With HSE06, we obtain for tricalcium aluminate (Ca3Al2O6) in I4/mmm a volume of the unit cell of 252.4 Å³ and a number of formula units Z of 2.
With PET-OMat-S (machine-learned potential), we obtain for GaIn3Se2Y4 in Pm a volume of the unit cell of 254.1 Å³ and a number of formula units Z of 1.